Simulation summary

BaCu2GeSe4 (space group I222) was studied in PBE0, where its V/N equals 26.3 Å³/atom.